Within DFT-r2SCAN, Co2In2SnSb [R3m] is found to have a bulk modulus of 100 GPa.
Within DFT-r2SCAN, SrCaO2 [P4/mmm] is found to have a bulk modulus of 103 GPa.